Within PBEsol+DMFT, P3 Rh4 Sr1 (P4/mmm) is found to have a maximum dynamically screened moment of a d shell in the paramagnetic state of 0.046 μ_B and a largest instantaneous d-shell magnetic moment of 1.199 μ_B.

Ca3 In3 O14 Sn2 V1 (P321) was studied in PBEsol+DMFT, where its maximum dynamically screened moment of a d shell in the paramagnetic state equals 0.007 μ_B and its largest instantaneous d-shell magnetic moment equals 1.444 μ_B.

Cl3 Cs1 Nb1 (P63/mmc) was studied in PBEsol+DMFT, where its maximum dynamically screened moment of a d shell in the paramagnetic state equals 0.413 μ_B, its largest instantaneous d-shell magnetic moment equals 1.672 μ_B and its quasiparticle mass enhancement equals 1.413.

Within PBEsol+DMFT, Cu3Au-type CrPt3 is found to have a maximum dynamically screened moment of a d shell in the paramagnetic state of 3.499 μ_B and a largest instantaneous d-shell magnetic moment of 3.748 μ_B.

MnFePdNi (Cm) was studied in PBEsol+DMFT, where its maximum dynamically screened moment of a d shell in the paramagnetic state equals 2.478 μ_B and its largest instantaneous d-shell magnetic moment equals 3.028 μ_B.

Within PBEsol+DMFT, As1 C2 Cu1 Mn4 (P-6m2) is found to have a maximum dynamically screened moment of a d shell in the paramagnetic state of 2.339 μ_B and a largest instantaneous d-shell magnetic moment of 2.831 μ_B.

Zr4CrC2N3 (I4mm) was studied in PBEsol+DMFT (remark: not the ground state), where its maximum dynamically screened moment of a d shell in the paramagnetic state equals 2.192 μ_B and its largest instantaneous d-shell magnetic moment equals 2.705 μ_B.

Fe3 Ta1 (Pm-3m) was studied in PBEsol+DMFT, where its maximum dynamically screened moment of a d shell in the paramagnetic state equals 0.741 μ_B, its largest instantaneous d-shell magnetic moment equals 1.887 μ_B and its quasiparticle mass enhancement equals 2.071.

Within PBEsol+DMFT, a neutral missing O atom (v_O) (next to 2 Fe) in Fe2 O9 Sn1 Sr3 (P-3) (supercell of 45 atoms) is found to have a maximum dynamically screened moment of a d shell in the paramagnetic state of 4.217 μ_B and a largest instantaneous d-shell magnetic moment of 4.311 μ_B.

Within PBEsol+DMFT, 2H-MoTe2 (uniaxially strained by -1.5% along [1-100]) is found to have a maximum dynamically screened moment of a d shell in the paramagnetic state of 0.000 μ_B and a largest instantaneous d-shell magnetic moment of 1.782 μ_B.

Within PBEsol+DMFT, C14H12CoN2O10 (P-1) (under an applied pressure of 4 GPa) is found to have a maximum dynamically screened moment of a d shell in the paramagnetic state of 2.826 μ_B and a largest instantaneous d-shell magnetic moment of 2.860 μ_B.

ordered Na0.5Li0.5NbSe2 (P-3m1) was studied in PBEsol+DMFT, where its maximum dynamically screened moment of a d shell in the paramagnetic state equals 0.077 μ_B and its largest instantaneous d-shell magnetic moment equals 1.686 μ_B.

Within PBEsol+DMFT, O-site N (N_O) (site 3 of 4) in Cu1 O7 Rb4 Si2 (P-1) (1 of 14 replaced) is found to have a maximum dynamically screened moment of a d shell in the paramagnetic state of 0.826 μ_B and a largest instantaneous d-shell magnetic moment of 0.927 μ_B.

Within PBEsol+DMFT, Sn1 Ti1 (Pnma) is found to have a maximum dynamically screened moment of a d shell in the paramagnetic state of 0.131 μ_B, a largest instantaneous d-shell magnetic moment of 1.696 μ_B and a quasiparticle mass enhancement of 1.224.

Ge1 Ti1 Y1 (P4/nmm) was studied in PBEsol+DMFT, where its maximum dynamically screened moment of a d shell in the paramagnetic state equals 0.358 μ_B, its largest instantaneous d-shell magnetic moment equals 1.667 μ_B and its quasiparticle mass enhancement equals 1.254.

Within PBEsol+DMFT, Nb1 O4 Sn1 (Cmmm) is found to have a maximum dynamically screened moment of a d shell in the paramagnetic state of 0.260 μ_B, a largest instantaneous d-shell magnetic moment of 1.440 μ_B and a quasiparticle mass enhancement of 1.250.